* junction between Ba₀.₅Pb₀.₅ZrO₃ and SrZrO₃ on a (001) PbHfO₃ substrate: a dielectric-dependent hybrid with spin–orbit coupling VBO (Ba₀.₅Pb₀.₅ZrO₃ relative to SrZrO₃) 1.043 eV, computed band gap of Ba₀.₅Pb₀.₅ZrO₃ 4.237 eV, computed band gap of SrZrO₃ 5.925 eV